| Crystal | Symmetry | Theory | Re(ε) at 633 nm | Imaginary part of the relative permittivity at 633 nm |
|---|---|---|---|---|
| BaMg9Ga2 | I41/amd | r²SCAN | -19 | 25 |
| HgSn2Bi2 | P4/mbm | r2SCAN+rVV10 | -21 | 41 |
| Sc2IrAu | P4/mmm | r²SCAN | -3.6 | 9.1 |
| La2Rh2Au | P4/mbm | r²SCAN | 0.40 | 26 |
| Au2AsP2 | C2/m | r²SCAN | 15 | 15 |
| Ta3Sn | P4/mmm | r²SCAN | 4.7 | 23 |
| SrScMg4 | F-43m | r²SCAN | 0.94 | 7.9 |
| Sc2TiRh5Si2 | P4/mbm | r²SCAN | 7.5 | 17 |
| Sr2RuNbO6 | I4/m | r²SCAN | 10 | 1.2 |